Simulation summary

TmPtSb (F-43m), Te on Sb's site, in the growth that favours it most | r2SCAN with HSE06 band edges | E<sub>form</sub> (E<sub>F</sub> at midgap) 0.83 eV
LaBi<sub>3</sub>Te<sub>6</sub> (P2<sub>1</sub>/m), fluorine atom occupying a tellurium lattice site, Wyckoff site 2e at 0.97, 0.25, 0.11, growth conditions giving the lowest defect formation energy | r2SCAN+rVV10 with HSE06 band edges | E<sub>form</sub> (E<sub>F</sub> at midgap) 1.07 eV